| crystal | space group | system | functional | remark | result |
|---|---|---|---|---|---|
| Ru3RhAl4 | P4/mmm, No. 123 | (110) facet, 8.4-Å-thick slab | DFT-PBEsol | - | workfunction 4.8 eV |
| MnFe2Al4 | R-3m, No. 166 | at a pressure of 20 GPa | DFT-PBEsol | doubtful | calculated bandgap energy 0.0 eV |
| Al(OH)2I·2H2O | C2/c, No. 15 | - | r²SCAN+rVV10 | - | average second-order on-site IFC of Al atoms 367 N/m; average second-order on-site IFC of O atoms 534 N/m; average second-order on-site IFC of H atoms 265 N/m; average second-order on-site IFC of I atoms 36 N/m |
| ferroelectric lithium tantalate | - | - | DFT (r2SCAN) | - | frequency of the most intense IR-active phonon 586 cm^-1; intensity of the strongest IR band 1842 km/mol; total infrared intensity 7180 km/mol; frequency of the highest polar LO mode 851 cm^-1 |
| Hg2CdTe3 | I4/mmm, No. 139 | - | DFT (r2SCAN) | - | density of states within about 0.2 eV of the Fermi energy 0.482 states/eV per atom |
| Sc4Au4SnGe3 | P-43m, No. 215 | - | DFT-PBEsol | - | polycrystalline shear wave velocity 2.284 km/s; Debye temperature derived from elastic moduli 278.3 K |
| CH3NdO7S | P4_3, No. 78 | - | r²SCAN+rVV10 | - | incompressibility 46 GPa |
| CaCu5-type YCu5 | - | - | DFT (r2SCAN) | - | CIELAB lightness 83; a* value 1; CIE b* 10; C*ab 10 |
| Ba2Nd2Cu2Ti2O11 | P4/mmm, No. 123 | - | DFT (r2SCAN) | - | bulk/shear modulus ratio 1.76; longitudinal elastic wave velocity (vl) 6.25 km/s; vt 3.55 km/s; Debye sound velocity vD 3.95 km/s; Debye temp. 504 K; theoretical minimum κL 1.4 W m-1 K-1 |
| Ca2Au2Ga3Al | Cm, No. 8 | at a pressure of 2 GPa | DFT (r2SCAN) | - | unit cell dimension a 10.24 Å; unit-cell edge length b 4.440 Å; c-axis lattice parameter 6.734 Å; density 7.707 g/cm^3; ⟨dNN⟩ 2.709 Å; smallest first-neighbour distance of gold 2.625 Å |
| KEuPO4 | Pnma, No. 62 | - | DFT (r2SCAN) | - | K-site Vzz 1.20 ×10²¹ V/m²; EFG asymmetry parameter η at the K site 0.06; absolute value of eQV_zz/h at the potassium nucleus 1.75 MHz; highest pure quadrupole resonance frequency of potassium 0.874 MHz; Eu-site Vzz -10.8 ×10²¹ V/m²; EFG asymmetry parameter η at the Eu site 0.87 |
| Hf6FeSi2 | P-62m, No. 189 | - | DFT (r2SCAN) | - | average Bader volume of Hf 16.6 Å3; average Bader volume of Fe 20.6 Å3; average Bader volume of Si 24.0 Å3 |
| NiPtZn | Cm, No. 8 | - | DFT (r2SCAN) | - | Ni 3d PDOS per atom integrated over occupied states 8.9; Ni 3d-band center vs. EF (occupied states) -1.72 eV; Pt 5d PDOS per atom integrated over occupied states 9.2; Pt 5d-band center vs. EF (occupied states) -3.45 eV; Zn 3d PDOS per atom integrated over occupied states 10; Zn 3d-band center vs. EF (occupied states) -7.27 eV |
| Fe3Ni | P4/mmm, No. 123 | - | DFT (r2SCAN) | elastically unstable | density 8.10 g/cm^3 |
| Cs5Nb2S4Cl9 | Immm, No. 71 | point defect O_Cl, 8l site at (0, 0.25, 0.13) | r²SCAN+rVV10 with HSE06 band edges | - | (0/+1) donor level above the valence band 0.20 eV; (0/+1) donor level below the conduction band 2.49 eV; (-1/0) acceptor level above the valence band 1.12 eV; (-1/0) acceptor level below the conduction band 1.57 eV |
| NiPd4Zn3 | P4/mmm, No. 123 | - | DFT (r2SCAN) | - | Ni-site Vzz -3.24 ×10²¹ V/m²; EFG asymmetry parameter η at the Ni site 0.00; absolute value of eQV_zz/h at the nickel nucleus 12.7 MHz; highest pure quadrupole resonance frequency of nickel 6.34 MHz; Pd-site Vzz 1.35 ×10²¹ V/m²; EFG asymmetry parameter η at the Pd site 0.72 |